Calculated properties

Within PBEsol+DMFT, Sc₃Ni₂Ag (space group #123) (biaxial ε_∥ = -2.4%, (100) plane) is found to have a γ of 10.464 mJ/(mol K²).
AgAuZn₄ (space group #12) was studied in r²SCAN, where its convex hull distance ΔE_hull equals 40 meV atom⁻¹, its atomization energy per atom equals 2.13 eV per atom, its density of states at the Fermi level equals 0.21 per eV per atom, its band value of the electronic specific heat coefficient equals 3.00 mJ/(mol K²), its volumetric mass density equals 10.42 g/cm^3 and its formation energy with SOC equals -0.103 eV per atom.
Within PET-OMat, harmonic, on a structure that the potential relaxed and DFT didn't, SrHf₂CoP₄ (space group #12) is found to have an upper-to-lower edge frequency ratio of the lowest phonon band gap (machine-learning potential, 1 if no gap) of 1.33, a zero-point energy from a machine-learned potential of 38.4 meV atom⁻¹ and a vibrational entropy at 298 K by a learned potential of 244.0 J/(mol K).
K3Pd2H4 (space group Cmcm) was studied in r²SCAN, where its convex hull distance ΔE_hull equals 45 meV atom⁻¹, its atomization energy per atom equals 2.51 eV per atom, its density of states at the Fermi level equals 0.18 per eV per atom, its band value of the electronic specific heat coefficient equals 3.78 mJ/(mol K²) and its volumetric mass density equals 3.43 g/cm^3.
Sr₄CuAg₃ (space group #25) was studied in r²SCAN, where its convex hull distance ΔE_hull equals 20 meV atom⁻¹, its atomization energy per atom equals 2.68 eV per atom, its density of states at the Fermi level equals 0.59 per eV per atom, its band value of the electronic specific heat coefficient equals 11.20 mJ/(mol K²) and its volumetric mass density equals 4.97 g/cm^3.
Sr₃In₃Ga₂ (space group #63) was studied in r²SCAN, where its convex hull distance ΔE_hull equals 28 meV atom⁻¹, its atomization energy per atom equals 2.85 eV per atom, its density of states at the Fermi level equals 0.25 per eV per atom, its band value of the electronic specific heat coefficient equals 4.80 mJ/(mol K²) and its volumetric mass density equals 5.38 g/cm^3.
Within r²SCAN, GaAlP₂ (space group #11) is found to have an isotropically averaged linear thermal expansion coefficient (TEC) at 300 K of 4.941 ×10⁻⁶ K⁻¹, a Grüneisen parameter at 300 K of 0.705, a C_p at 300 K of 84.88 J/(mol K) and a third-law entropy at 298.15 K of 92.40 J/(mol K).
CuNbO4 (space group I4/mcm) was studied in PET-MAD, harmonic, on a structure that the potential relaxed and DFT didn't, where its upper-to-lower edge frequency ratio of the lowest phonon band gap (machine-learning potential, 1 if no gap) equals 1, its zero-point energy from a machine-learned potential equals 73.3 meV atom⁻¹ and its vibrational entropy at 298 K by a learned potential equals 96.6 J/(mol K).
Within PBEsol+DMFT, AgCo₄ (space group #87) (with the lattice vectors of IrCo₄) is found to have a γ of 75.00 mJ/(mol K²).
Within r²SCAN, Ag₇In₂Ga₂ (space group #12) is found to have a convex hull distance ΔE_hull of 66 meV atom⁻¹, an atomization energy per atom of 2.75 eV per atom, a density of states at the Fermi level of 0.26 per eV per atom, a band value of the electronic specific heat coefficient of 6.6 mJ/(mol K²) and a volumetric mass density of 9.05 g/cm^3.
Within r2SCAN+U, Ba3Fe2RhO9 (space group P63mc) is found to have a S_vib(50 K) of 27 J/(mol K), a S_vib(100 K) of 99 J/(mol K), a S_vib(200 K) of 242 J/(mol K), a S_vib(298 K) of 356 J/(mol K), a S_vib(600 K) of 590 J/(mol K) and a S_vib(1000 K) of 776 J/(mol K).
Mg₂HfPd₃ (space group #123) was studied in r²SCAN, where its convex hull distance ΔE_hull equals 18 meV atom⁻¹, its atomization energy per atom equals 4.38 eV per atom, its density of states at the Fermi level equals 0.47 per eV per atom, its band value of the electronic specific heat coefficient equals 6.72 mJ/(mol K²), its volumetric mass density equals 8.98 g/cm^3 and its formation energy with SOC equals -0.700 eV per atom.
Within PBEsol+DMFT, HNiS₂ (space group #31) (with the lattice vectors of HRhS₂) is found to have a γ of 4.800 mJ/(mol K²).
Mg₂Ni₄AsP₃ (space group #38) was studied in PBEsol+DMFT, where its γ equals 10.22 mJ/(mol K²).
Within r2SCAN+rVV10, Tb₂ErIn₃Te₆ (space group #12) (remark: 4f levels left out) is found to have a convex hull distance ΔE_hull of 20 meV atom⁻¹, a density of states at the Fermi level of 0.017 per eV per atom, a band value of the electronic specific heat coefficient of 0.5 mJ/(mol K²), a volumetric mass density of 6.68 g/cm^3 and a formation energy with SOC of -1.119 eV per atom.
Ag₂CdGeTe₂Se₂ (space group #5) was studied in r2SCAN+rVV10, where its S_vib(50 K) equals 83.2 J/(mol K), its S_vib(100 K) equals 170.4 J/(mol K), its S_vib(200 K) equals 289.6 J/(mol K), its S_vib(298 K) equals 364.8 J/(mol K), its S_vib(600 K) equals 501.6 J/(mol K) and its S_vib(1000 K) equals 603.2 J/(mol K).
Within r²SCAN, Ca₃Ni₄Sn₂ (space group #12) is found to have a convex hull distance ΔE_hull of 73 meV atom⁻¹, an atomization energy per atom of 3.84 eV per atom, a density of states at the Fermi level of 0.57 per eV per atom, a band value of the electronic specific heat coefficient of 12.15 mJ/(mol K²), a volumetric mass density of 5.39 g/cm^3 and a formation energy with SOC of -0.350 eV per atom.
Within PBEsol+DMFT, Co₂Ni₃Al₃ (space group #123) is found to have a γ of 23.816 mJ/(mol K²).
Within r²SCAN, AgAu₆Sn₂ (space group #12) is found to have a convex hull distance ΔE_hull of 118 meV atom⁻¹, an atomization energy per atom of 3.29 eV per atom, a density of states at the Fermi level of 0.32 per eV per atom, a band value of the electronic specific heat coefficient of 6.84 mJ/(mol K²), a volumetric mass density of 14.09 g/cm^3 and a formation energy with SOC of 0.041 eV per atom.
Mg₅Pd₁₀Si₁₆ (space group #216) was studied in r²SCAN, where its S_vib(50 K) equals 53 J/(mol K), its S_vib(100 K) equals 226 J/(mol K), its S_vib(200 K) equals 570 J/(mol K), its S_vib(298 K) equals 831 J/(mol K), its S_vib(600 K) equals 1339 J/(mol K) and its S_vib(1000 K) equals 1724 J/(mol K).
Within r²SCAN, BaNi₂Ge₂ (space group #62) is found to have a convex hull distance ΔE_hull of 0.0 meV atom⁻¹, an atomization energy per atom of 4.35 eV per atom, a density of states at the Fermi level of 0.34 per eV per atom, a band value of the electronic specific heat coefficient of 3.95 mJ/(mol K²) and a volumetric mass density of 6.48 g/cm^3.
Tc₃P (space group #121) was studied in r²SCAN, where its convex hull distance ΔE_hull equals 0.0 meV atom⁻¹, its atomization energy per atom equals 5.92 eV per atom, its density of states at the Fermi level equals 0.64 per eV per atom, its band value of the electronic specific heat coefficient equals 6.08 mJ/(mol K²) and its volumetric mass density equals 9.95 g/cm^3.
Within r²SCAN, La5Pt4AuAl15 (space group I4mm) is found to have a convex hull distance ΔE_hull of 0.0 meV atom⁻¹, an atomization energy per atom of 4.87 eV per atom, a density of states at the Fermi level of 0.44 per eV per atom, a band value of the electronic specific heat coefficient of 25.8 mJ/(mol K²), a volumetric mass density of 6.73 g/cm^3 and a formation energy with SOC of -0.883 eV per atom.
Within PBEsol+DMFT, niobium-germanium (Nb3Ge) (space group #221) is found to have a γ of 9.128 mJ/(mol K²). Measurements on Nb3Ge (amorphous) find a Sommerfeld coefficient of 4 ×10⁻⁴ k_B/K per atom (low-temperature specific heat).
HfCr₆P₄ (space group #187) was studied in r²SCAN, where its convex hull distance ΔE_hull equals 32 meV atom⁻¹, its atomization energy per atom equals 4.27 eV per atom, its density of states at the Fermi level equals 0.43 per eV per atom, its band value of the electronic specific heat coefficient equals 11.1 mJ/(mol K²), its volumetric mass density equals 6.98 g/cm^3 and its formation energy with SOC equals -0.561 eV per atom.
(H₃O)LiSO₄ (space group #33) was studied in r²SCAN, where its constant-volume heat capacity at 50 K equals 24 J/(mol K), its constant-volume heat capacity at 100 K equals 54 J/(mol K), its constant-volume heat capacity at 200 K equals 96 J/(mol K), its constant-volume heat capacity at 298 K equals 127 J/(mol K), its constant-volume heat capacity at 600 K equals 182 J/(mol K) and its constant-volume heat capacity at 1000 K equals 212 J/(mol K).
Within r²SCAN, BaPt₄In₆ (space group #187) is found to have a convex hull distance ΔE_hull of 0.0 meV atom⁻¹, an atomization energy per atom of 4.26 eV per atom, a density of states at the Fermi level of 0.34 per eV per atom, a band value of the electronic specific heat coefficient of 8.9 mJ/(mol K²), a volumetric mass density of 11.27 g/cm^3 and a formation energy with SOC of -0.680 eV per atom.
RhNiSi4 (space group R-3m) was studied in GGA-PBEsol, where its min. optical phonon freq. at Γ (imag. as negative) equals 82.71 1/cm, its isotropically averaged linear thermal expansion coefficient (TEC) at 300 K equals 8.585 ×10⁻⁶ K⁻¹, its Grüneisen parameter at 300 K equals 1.674, its C_p at 300 K equals 132.48 J/(mol K) and its third-law entropy at 298.15 K equals 144.78 J/(mol K).
La₄Pt₃Sn (space group #25) was studied in r²SCAN, where its convex hull distance ΔE_hull equals 49 meV atom⁻¹, its atomization energy per atom equals 5.64 eV per atom, its density of states at the Fermi level equals 0.60 per eV per atom, its band value of the electronic specific heat coefficient equals 11.36 mJ/(mol K²), its volumetric mass density equals 9.67 g/cm^3 and its formation energy with SOC equals -1.113 eV per atom.
Within PBEsol+DMFT, TiCo2Al (space group P4/mmm) (on the lattice of MnCo2Al) is found to have a γ of 11.224 mJ/(mol K²).
ZnMn₂Te₄ (space group #227) was studied in r2SCAN+rVV10, where its convex hull distance ΔE_hull equals 38 meV atom⁻¹, its atomization energy per atom equals 3.11 eV per atom, its density of states at the Fermi level equals 0.37 per eV per atom, its band value of the electronic specific heat coefficient equals 6.09 mJ/(mol K²), its volumetric mass density equals 6.05 g/cm^3 and its formation energy with SOC equals -0.449 eV per atom.
Within r²SCAN, a-Ca₇₀Ti₂₀La₁₀ (remark: a learned potential made the glass; the alloy has partly unmixed; some cells are partly ordered) is found to have a vibrational entropy at 300 K of 5.12 k_B per atom and a zero-point energy (ZPE) of 22.1 meV atom⁻¹.